| crystal | symmetry | method | remark | result |
|---|---|---|---|---|
| CoNi6PdPt6 | Cm, #8 | r²SCAN | another spin order may be lower | M_tot 8.97 μB per formula unit |
| La3PdRh | R3, #146 | r²SCAN | - | net magnetic moment 0.00 μB/formula unit |
| CrInO3 | R-3, #148 | r²SCAN | - | total spin moment per formula unit 0.00 μB |
| AgGaSSe | Cc, #9 | HSE06+D3 | - | net moment per formula unit 0.00 μB |
| CoFe2Pt5 | I4/mmm, #139 | BLYP | another spin order may be lower | net magnetisation per formula unit 9.8 Bohr magnetons |
| FeNiPt2 | Cmmm, #65 | LDA | - | total spin moment 0.00 μB per formula unit |
| AsCLiMnO7 | P2_1, #4 | r²SCAN+U | - | M_tot 0.00 μB per formula unit |
| KNaSe | Pnma | r²SCAN+rVV10 | - | net moment per formula unit 0.00 μB |